Q: What does r2SCAN+rVV10 give for Ta₂ReSeS₅ [Cm]?
A: The mass per unit volume is 7.60 g/cm³, the cohesive energy (E_coh) is 5.79 eV/atom and the N(EF) is 0.36 per eV per atom.

Task: estimate the GGA-PBE result for a sheet of HfSTe (two layers, turned 180°, S over Hf).
Answer: density of states N(E) averaged over approximately EF ± 0.2 eV 0.292 states/eV per atom

Task: estimate the r²SCAN result for Ag2Ba2MnO2Se2 [I4/mmm].
Answer: calculated Eg (direct) 0.71 eV

Q: What does GGA-PBEsol give for half-Heusler ZrCoAs?
A: The V/N is 16.0 A^3/atom.

Q: What does r2SCAN+rVV10 give for TiSnO3 [P-31m]?
A: The conduction-band effective mass is 2.78 mₑ.

Task: estimate the r2SCAN0 result for CsNbF₆ (cesium hexafluoroniobate) [R3̄].
Answer: calculated Eg (direct) 9.13 eV, mass per unit volume 3.91 g/cm³ and decomposition energy (negative if stable) -39 meV atom⁻¹

Q: What does r²SCAN give for RhVO₄ (rhodium vanadate) [P2/c]?
A: The decomposition energy (negative if stable) is 33 meV atom⁻¹.

Task: estimate the GGA-PBEsol result for LaCu₂ [P6/mmm] (pressure: 7.5 GPa) (remark: without LO-TO splitting).
Answer: highest optical phonon frequency at Γ 214 cm-1

Task: estimate the r2SCAN+rVV10 result for YGeSb [Cmcm].
Answer: mass per unit volume 6.57 g/cm³, cohesive energy (E_coh) 4.55 eV/atom and N(EF) 0.257 per eV per atom

Q: What does r2SCAN+D3(BJ) give for a sheet of ThTe3 [P21/m] (2 layers)?
A: The cleaving energy is 0.30 J m-2.

Task: estimate the r2SCAN+U result for MnP₂O₇ [C2].
Answer: mass per unit volume 3.60 g/cm³

Task: estimate the r²SCAN result for Li₂YPt₂As₂ [R3̄m].
Answer: net spin moment 0.00 Bohr magnetons per atom

Task: estimate the HSE06@PBE result for the Se_S defect (site 2 of 2) in 4H-zinc sulfide [P6₃mc] (1-in-16 replacement).
Answer: calculated widest gap in the density of states around EF 3.505 eV and calculated E_gap (HOMO-LUMO) 3.505 eV
Measurements on undoped ZnS (4H, P63mc) find a band gap of 3.85 eV.

Q: What does GGA-PBEsol give for B1 sodium bromide?
A: The lattice parameter along the a axis is 5.935 Å, the mass per unit volume is 3.270 g/cm³, the average nearest-neighbour interatomic distance is 2.967 Å and the mean Na–neighbor distance (6 nearest neighbors) is 2.967 Å.
Experiment gives it a = 5.97 Å (rock-salt, 298 K) and a density of 3.2 g/cm³ (NaCl structure).

Q: What does r²SCAN give for LaNi₂P₂ [I4/mmm] (remark: doubtful: it includes the strain energy of another functional's geometry)?
A: The formation energy is -1.06 eV/atom.

Task: estimate the r2SCAN+rVV10 result for Sn₃F₈ (tritin octafluoride) [P2₁/c].
Answer: calculated EP at the smallest direct gap 0.00 eV

Task: estimate the GGA-PBEsol result for ZnSnAs₂P₁₂ [Pnma].
Answer: formation energy -0.06 eV/atom

Q: What does r2SCAN+U give for LiMnVO₄ [Imma]?
A: The formation energy is -2.37 eV/atom.

Task: estimate the rev-vdW-DF2 result for Pb₂GaI₅ [P3m1].
Answer: V/N 41.0 A^3/atom

Task: estimate the r²SCAN result for SrInGa [P6₃/mmc].
Answer: net spin moment 0.00 Bohr magnetons per atom

Q: What does r²SCAN give for Ba₂Ru₂O₇ [C2]?
A: The calculated Eg (direct) is 1.30 eV.

Task: estimate the GGA-PBE result for EuAuCd [Pnma].
Answer: mass per unit volume 10.05 g/cm³, decomposition energy (negative if stable) -35 meV atom⁻¹, cohesive energy (E_coh) 2.56 eV/atom and N(EF) 0.81 per eV per atom

Q: What does r2SCAN+U give for Mg₂CoMoO₆ [R3]?
A: The formation energy is -2.25 eV/atom.

Task: estimate the r²SCAN result for TlBe₂F₅ [P321].
Answer: EST (hole) 1.76 eV and depth of the hole polaron level 3.89 eV

Task: estimate the HSE result for CsMg₂Zn₂P₃ [P4/mmm].
Answer: calculated Eg (direct) 0.40 eV

Q: What does GGA-PBE give for WC-type VN [P-6m2]?
A: The density of states N(E) averaged over approximately EF ± 0.2 eV is 0.157 states/eV per atom, the average Fermi velocity is 2.420 10⁵ m/s, the VRH shear modulus G is 257.8 GPa, the E_VRH is 614.7 GPa, the single-crystal elastic constant C11 is 618.9 GPa and the single-crystal elastic constant C12 is 190.7 GPa.
In experiments on VN (Fm-3m), the shear modulus is 159 GPa (isotropic average). In experiments on VN (cubic, Fm-3m), the Young's modulus is 380 GPa (298 K).

Q: What does r2SCAN+rVV10 give for ordered Ga₀.₅Al₀.₅F₃ [Imma] (remark: without LO-TO splitting)?
A: The highest optical phonon frequency at Γ is 654 cm-1.

Task: estimate the r²SCAN result for BeAlF₅ [Cc].
Answer: high-frequency dielectric constant 1.89

Task: estimate the GGA-PBE result for AgHgF₈ [C2/m].
Answer: mass per unit volume 4.44 g/cm³, decomposition energy (negative if stable) 31 meV atom⁻¹, cohesive energy (E_coh) 2.01 eV/atom and N(EF) 0.66 per eV per atom

Q: What does r²SCAN give for RaBaCu₄As₄ [Cmmm]?
A: The transport spin polarization (negative if minority spins dominate) is 0.0 %.

Q: What does GW (G0W0 from PBE) give for cuprite cuprous oxide?
A: The calculated energy band gap is 1.32 eV.
When Cu2O (Pn-3m) is measured, the band gap is 2.1 eV (direct).

Task: estimate the LDA result for a 2D sheet of MoSeTe [Cm] (2L) (remark: doubtful: it includes the strain energy of another functional's geometry).
Answer: cleaving energy 0.24 J m-2